Calculated properties

BaCr7O12 (Im-3) by PBE+U -> volume of the unit cell (Z = 2) 430.0 Å³
CsCaP (P4/nmm) by r2SCAN+rVV10 -> conventional cell volume 204.8 Å³, number of atoms in the cell 6
As4SO3 (P1) by HSE06+D3(BJ) -> unit cell volume (8 atoms) 142.5 Å³
hexagonal close-packed zinc metal by r2SCAN0 -> volume of the unit cell (2 atoms) 29.58 Å³
Zn3SeS2 (Imm2) by PET-OMAD-S+D3(BJ) (machine-learned potential) -> cell volume V 235.4 Å³, number of atoms in the cell 12
RbNa2F3 (Immm) by HSE06 hybrid DFT -> cell volume V (12 atoms) 197.6 Å³
alpha-Sn (Fd-3m) by GFN1-xTB (tight binding) -> cell volume (8 atoms) 275.4 Å³
PbRhO3 (Fd-3m) by r2SCAN meta-GGA -> cell volume V (80 atoms) 1049 Å³